[PET-OMat-S (machine-learned potential)] rhombohedral AlGa4NP4 (space group R3m): conventional cell volume (hexagonal axes, 30 atoms) = 561.9 Å³